According to DFT (r2SCAN), HfZrSi (P-62m) has an average Hf Bader charge of 0.91 e, an average Zr Bader charge of 1.16 e and an average Si Bader charge of -2.06 e.
At the DFT (r2SCAN) level, Pd8AuSe2 (Cm) shows an average Pd Bader charge of 0.03 e, an average Au Bader charge of -0.20 e and an average Se Bader charge of -0.04 e.
According to DFT (r2SCAN), Ba4YMg5 (P4/mmm) has an average Ba Bader charge of 0.88 e, an average Y Bader charge of 0.89 e and an average Mg Bader charge of -0.88 e.
According to DFT (r2SCAN), Ta4Mo3 (C2/m) has an average Ta Bader charge of 0.39 e and an average Mo Bader charge of -0.52 e.